Computed values

monoclinic ZrO2 (space group P21/c), niobium incorporated on the zirconium sublattice adjacent to calcium incorporated on the zirconium sublattice (NbZr–CaZr)
functional: r2SCAN
relative energy of the most stable configuration found at 4.56 Å separation (q = -1, closest pair set to zero): 0.26 eV

Sr2Pd3CuBi4 (space group P-4m2)
functional: MS-B86bl
remark: doubtful: it includes the strain energy of another functional's geometry
ΔHf: -0.5 eV atom⁻¹

ordered In0.75Al0.25As (space group R3m)
functional: DD-r²SCANH+SOC
computed bandgap: 0.8 eV

La3Ag2Al (space group P-3m1)
functional: r2SCAN
lanthanum 5d density of states at the Fermi energy per eV per lanthanum atom: 1.26
lanthanum 4f density of states at the Fermi energy per eV per lanthanum atom: 0.10
silver 4d density of states at the Fermi energy per eV per silver atom: 0.093
aluminum 3p density of states at the Fermi energy per eV per aluminum atom: 0.47

MoN2F5 (space group Immm)
functional: r²SCAN+U+rVV10
upper limit of the phonon spectrum: 2413 cm^-1
arithmetic mean of the phonon frequencies: 338 cm^-1
first-moment Debye temperature: 648 K
maximum phonon gap: 1647 cm^-1
phonon zero-point energy EZP: 62.8 meV/atom
specific heat at constant volume at 298 K: 0.744 J/g·K

HfAl2 (space group P6/mmm)
functional: PBEsol
stiffness matrix element C13: 76.00 GPa
stiffness matrix element C33: 195.2 GPa
stiffness matrix element C44: 85.77 GPa
Voigt-Reuss-Hill Poisson ratio ν_VRH: 0.258
longitudinal wave speed cL in a polycrystal: 5.279 km s⁻¹
speed of sound (shear waves, polycrystal): 3.014 km s⁻¹

Gd2Ti2O7 pyrochlore, element: Gd
functional: harmonic phonons (r²SCAN+U, with PBEsol's Born charges)
1D u_rms(Gd) at 0 K (r2SCAN+U): 0.0378 Å
1D u_rms(Gd) at 298 K (r2SCAN+U): 0.103 Å

ordered Cd0.5Zn0.5S (space group Pmc21)
functional: r2SCAN
remark: signs depend on the cell's orientation
piezo constant e15: -0.17 C/m²
piezo constant e24: -0.17 C/m²
piezo constant e31: -0.20 C/m²
piezo constant e32: -0.22 C/m²
piezo constant e33: 0.33 C/m²